[PBE+U] Li3MnNa3O4 [No. 186]: cell volume = 256.5 Å³, number of formula units Z = 2
[r2SCAN] CsCl-type CoSi: cell volume (Z = 1) = 21.09 Å³